Calculations on Sn$_{2}$NiY$_{3}$ (Pnma) with r²SCAN+rVV10, for the best-conducting or the mean polarisation (remark: above a zero of ε1 at 0.48 eV that is too damped to count) yield a ħω_p of the lowest plasmon (most conductive polarisation or polarisation average) of 13.64 eV.
With r²SCAN, for the best-conducting or the mean polarisation, we obtain for Tm3Sb (P42/n) (remark: above a zero of ε1 at 2.37 eV that is too damped to count) a ħω_p of the lowest plasmon (most conductive polarisation or polarisation average) of 14.57 eV.
With r²SCAN, for the best-conducting or the mean polarisation, we obtain for Heusler Co2HfSn (Fm-3m) (remark: above a zero of ε1 at 0.69 eV that is too damped to count) a ħω_p of the lowest plasmon (most conductive polarisation or polarisation average) of 17.78 eV.
With r²SCAN+rVV10, for the best-conducting or the mean polarisation, we obtain for InNiSb (F-43m) (remark: above a zero of ε1 at 0.83 eV that is too damped to count) a ħω_p of the lowest plasmon (most conductive polarisation or polarisation average) of 14.43 eV.
Calculations on Hf2Ga (I4/mcm) with r²SCAN, for the best-conducting or the mean polarisation (remark: above a zero of ε1 at 2.07 eV that is too damped to count) yield a ħω_p of the lowest plasmon (most conductive polarisation or polarisation average) of 16.97 eV.